Ir4 Sc3 Zn1(110) surface (P4/mmm, tetragonal), Ir4 Sc3 Zn1 termination above Ir4 Sc3 Zn1
functional: r2SCAN
outer atoms move out from slab middle (Sc): 0.12 Å
outer atoms move out from slab middle (Zn): 0.06 Å

C2 Mg1 Mn1 O6(10-11) surface (R-3, rhombohedral), half a plane of MgO2 termination above CO
functional: r2SCAN+U
outer atoms move out from slab middle (Mg): -0.34 Å

thallium(III) fluoride(031) surface (Pnma, orthorhombic), Tl termination above 2 F
functional: r2SCAN
outer atoms move out from slab middle (Tl): -0.37 Å

Bi2 Ge1 S4(001) surface (Pnma, orthorhombic), 2 S termination above Ge
functional: r2SCAN+rVV10
outer atoms move out from slab middle (S): -0.22 Å

barium metaniobate(010) surface (Pbam, orthorhombic), half a plane of Ba termination above O
functional: r2SCAN
outer atoms move out from slab middle (Ba): -0.63 Å

Mg1 Si2 Yb2(110) surface (P4/mbm, tetragonal), half a plane of Mg termination above Yb
functional: r2SCAN
outer atoms move out from slab middle (Mg): -0.07 Å

y-yttrium disilicate(001) surface, 2 O termination above Si
functional: r2SCAN
outer atoms move out from slab middle (O): -0.15 Å

double perovskite LiLa2SbO6(10-1) surface, O termination above O and O
functional: r2SCAN
outer atoms move out from slab middle (O): -0.20 Å

B2 Ba4 N4 O1(001) surface (Cmce, orthorhombic), Ba termination above 2 N
functional: r2SCAN
outer atoms move out from slab middle (Ba): -0.24 Å

Mn2 Se6 Ta1(20-1) surface (C2/m, monoclinic), 2 Se termination above Se
functional: r2SCAN+rVV10
outer atoms move out from slab middle (Se): 0.02 Å

Ag4 Cu1 F5(310) surface (I4/m, tetragonal), F termination above F and Ag
functional: r2SCAN
outer atoms move out from slab middle (F): -0.26 Å

Ta3 W1(001) surface (Cmcm, orthorhombic), Ta3 W1 termination above Ta3 W1
functional: r2SCAN
outer atoms move out from slab middle (Ta): -0.06 Å
outer atoms move out from slab middle (W): -0.15 Å